Calculations on La6MoO12 (space group R-3, No. 148) with GW (G₀W₀@r2SCAN) yield a calculated E_g of 4.18 eV.

With HSE06, we obtain for Rb3CaMg2Br9 (space group P-3m1, No. 164) a calculated E_g of 4.82 eV.

With r²SCAN, we obtain for Fe2BiSbO8 (space group Immm, No. 71) a calculated E_g of 0.00 eV.

With HISS+SOC, we obtain for NbIr3 (space group P63/mmc) a calculated E_g of 0.00 eV.

Calculations on Tl2Te2Se3 (space group C2/m, No. 12) with HSE06 yield a calculated E_g of 0.00 eV.

Calculations on Rb2Zn2OSeS (space group Cm, No. 8) with HISS yield a calculated E_g of 3.73 eV.

With HSE06, we obtain for Pu2H3Cl (space group P-3m1, No. 164) a calculated E_g of 1.07 eV.

With r²SCAN, we obtain for TlMnZrS3 (space group Cmcm, No. 63) a calculated E_g of 0.00 eV.

With HSE06, we obtain for C6H8N2O3S (space group P2_1/c, No. 14) a calculated E_g of 4.40 eV.

Calculations on Ga3Al2N2Sb3 (space group I-4m2) with LDA yield a calculated E_g of 0.00 eV.

Calculations on a (110)-oriented GaAsO4 surface (space group C222_1, No. 20) (d_slab = 5.0 Å) with HSE12s yield a calculated E_g of 5.87 eV.

With LDA, we obtain for As2TeO6 (space group Aea2, No. 41) a calculated E_g of 0.78 eV.

Calculations on NbMoAg2Al4 (space group P-4m2) with HSE06 yield a calculated E_g of 0.00 eV.

With HSE06, we obtain for Cs3AlGe2O7 (space group C2/c) a calculated E_g of 5.30 eV.

Calculations on TaMoPd10 (space group C2/m, No. 12) with HSE06 yield a calculated E_g of 0.00 eV.

With HSE06, we obtain for MgCd5HfO8 (space group Immm) a calculated E_g of 1.84 eV.